r²SCAN+rVV10 with HSE06 band edges predicts that selenium on the aluminum site (SeAl) in Ag<sub>2</sub>Al<sub>2</sub>Te<sub>3</sub>Se (No. 5) has a number of unpaired electrons per defect of charge +1 of 0.00, a number of unpaired electrons per defect of charge 0 of 1, a number of unpaired electrons per defect of charge -1 of 0.00, a number of unpaired electrons per defect of charge -2 of 1 and a number of unpaired electrons per defect of charge -3 of 0.00.
r²SCAN with HSE06 band edges predicts that calcium on the gallium site (CaGa) in Ca<sub>6</sub>GaN<sub>5</sub> (No. 193) has a number of unpaired electrons per defect of charge +2 of 1, a number of unpaired electrons per defect of charge 0 of 1 and a number of unpaired electrons per defect of charge -1 of 0.00.
r²SCAN with HSE06 band edges predicts that a cobalt dopant on a silicon site (CoSi) in wurtzite SiC has a number of unpaired electrons per defect of charge +1 of 0.00, a number of unpaired electrons per defect of charge 0 of 1, a number of unpaired electrons per defect of charge -1 of 2 and a number of unpaired electrons per defect of charge -2 of 3.
r²SCAN with HSE06 band edges gives copper on the zinc site (CuZn) in CuZn<sub>2</sub>AlS<sub>4</sub> (No. 121) (remark: further charges may be stable) a number of unpaired electrons per defect of charge 0 of 1 and a number of unpaired electrons per defect of charge -1 of 0.00.
r²SCAN with HSE06 band edges predicts that Be on B's site in Mg2B2O5 (P-1) (site 2i at 0.16 0.12 0.83) (remark: further charges may be stable) has a number of unpaired electrons per defect of charge 0 of 1 and a number of unpaired electrons per defect of charge -1 of 0.00.
r²SCAN with HSE06 band edges predicts that a hafnium dopant on a scandium site (HfSc) in ReO3-type ScF<sub>3</sub> (remark: further charges may be stable) has a number of unpaired electrons per defect of charge +1 of 0.00 and a number of unpaired electrons per defect of charge 0 of 1.
r²SCAN with HSE06 band edges predicts that Sn vacancy in Lu2Sn2O7 (Fd-3m) has a number of unpaired electrons per defect of charge +4 of 2, a number of unpaired electrons per defect of charge +3 of 1, a number of unpaired electrons per defect of charge +2 of 0.00, a number of unpaired electrons per defect of charge +1 of 1, a number of unpaired electrons per defect of charge 0 of 0.00 and a number of unpaired electrons per defect of charge -1 of 1.
r²SCAN with HSE06 band edges gives Be vacancy in CdBeS2 (I-42d) a number of unpaired electrons per defect of charge +2 of 0.00, a number of unpaired electrons per defect of charge 0 of 0.00, a number of unpaired electrons per defect of charge -1 of 1 and a number of unpaired electrons per defect of charge -2 of 0.00.
r²SCAN with HSE06 band edges predicts that N on O's site in Ba3ZnNb2O9 (P-3m1) (site 6i at 0.17 0.83 0.68) (remark: further charges may be stable) has a number of unpaired electrons per defect of charge +3 of 0.00, a number of unpaired electrons per defect of charge +2 of 1 and a number of unpaired electrons per defect of charge -1 of 0.00.
r²SCAN+rVV10 with HSE06 band edges predicts that a nitrogen dopant on a selenium site (NSe) in Zn<sub>2</sub>SnSe<sub>4</sub> (No. 82) (remark: further charges may be stable) has a number of unpaired electrons per defect of charge 0 of 1 and a number of unpaired electrons per defect of charge -1 of 0.00.
r²SCAN with HSE06 band edges predicts that a gold interstitial (Au<sub>i</sub>) in Au<sub>2</sub>O<sub>3</sub> (No. 43) has a number of unpaired electrons per defect of charge +2 of 1, a number of unpaired electrons per defect of charge +1 of 0.00 and a number of unpaired electrons per defect of charge 0 of 1.
r²SCAN with HSE06 band edges gives nitrogen on the oxygen site in Co1 La3 O6 S3 W1 (P6$_{3}$/m) (remark: further charges may be stable) a number of unpaired electrons per defect of charge 0 of 1 and a number of unpaired electrons per defect of charge -1 of 0.00.
r²SCAN with HSE06 band edges predicts that an oxygen dopant on a fluorine site (OF) in Ba<sub>3</sub>Al<sub>2</sub>F<sub>12</sub> (No. 58) (crystallographic site 4f, (x, y, z) = (0, 0.5, 0.37)) has a number of unpaired electrons per defect of charge +1 of 0.00, a number of unpaired electrons per defect of charge 0 of 1 and a number of unpaired electrons per defect of charge -1 of 0.00.
r²SCAN with HSE06 band edges predicts that the sulfur vacancy (VS) in FeAsS (No. 14) has a number of unpaired electrons per defect of charge +1 of 3, a number of unpaired electrons per defect of charge 0 of 2, a number of unpaired electrons per defect of charge -1 of 1 and a number of unpaired electrons per defect of charge -2 of 0.00.
r²SCAN+rVV10 with HSE06 band edges gives a fluorine dopant on a tellurium site (FTe) in Mg<sub>3</sub>Te<sub>2</sub>Se (No. 9) (position 4a, x/a = 0.39, y/b = 0.08, z/c = 0.14) a number of unpaired electrons per defect of charge +1 of 0.00, a number of unpaired electrons per defect of charge 0 of 1 and a number of unpaired electrons per defect of charge -1 of 0.00.
r²SCAN with HSE06 band edges predicts that N on O's site in scheelite LuNbO4 (I41/a) (remark: further charges may be stable) has a number of unpaired electrons per defect of charge +3 of 0.00, a number of unpaired electrons per defect of charge +2 of 1 and a number of unpaired electrons per defect of charge -1 of 0.00.
r²SCAN+rVV10 with HSE06 band edges predicts that a cadmium interstitial (Cd<sub>i</sub>) in ordered Mg<sub>0.5</sub>Cd<sub>0.5</sub>Te (No. 26) (remark: further charges may be stable) has a number of unpaired electrons per defect of charge +2 of 0.00, a number of unpaired electrons per defect of charge +1 of 1 and a number of unpaired electrons per defect of charge 0 of 0.00.
r²SCAN with HSE06 band edges predicts that a potassium dopant on a barium site (KBa) in BaSb<sub>2</sub>O<sub>6</sub> (No. 162) (remark: further charges may be stable) has a number of unpaired electrons per defect of charge 0 of 1 and a number of unpaired electrons per defect of charge -1 of 0.00.
r²SCAN with HSE06 band edges predicts that Ga on Ge's site in K2GeF6 (P-3m1) (remark: further charges may be stable) has a number of unpaired electrons per defect of charge 0 of 1 and a number of unpaired electrons per defect of charge -1 of 0.00.
r²SCAN+rVV10 with HSE06 band edges gives a bromine dopant on a sulfur site (BrS) in NbS<sub>3</sub> (No. 14) (crystallographic site 4e, x/a = 0.13, y/b = 0.07, z/c = 0.92) a number of unpaired electrons per defect of charge +1 of 0.00, a number of unpaired electrons per defect of charge 0 of 1 and a number of unpaired electrons per defect of charge -1 of 0.00.
r²SCAN+rVV10 with HSE06 band edges predicts that a nitrogen dopant on a sulfur site (NS) in PtS<sub>2</sub> (No. 166) has a number of unpaired electrons per defect of charge 0 of 1 and a number of unpaired electrons per defect of charge -1 of 0.00.
r²SCAN with HSE06 band edges predicts that the strontium vacancy (VSr) in Sr<sub>2</sub>MgMoO<sub>6</sub> (No. 87) has a number of unpaired electrons per defect of charge +2 of 0.00, a number of unpaired electrons per defect of charge +1 of 1, a number of unpaired electrons per defect of charge 0 of 0.00, a number of unpaired electrons per defect of charge -1 of 1 and a number of unpaired electrons per defect of charge -2 of 0.00.
r²SCAN with HSE06 band edges gives Al on Mg's site in MgGeAs2 (I-42d) (remark: further charges may be stable) a number of unpaired electrons per defect of charge +1 of 0.00 and a number of unpaired electrons per defect of charge 0 of 1.
r²SCAN with HSE06 band edges predicts that Zn vacancy in MgZnS2 (P-4m2) (remark: further charges may be stable) has a number of unpaired electrons per defect of charge +2 of 0.00, a number of unpaired electrons per defect of charge 0 of 0.00, a number of unpaired electrons per defect of charge -1 of 1 and a number of unpaired electrons per defect of charge -2 of 0.00.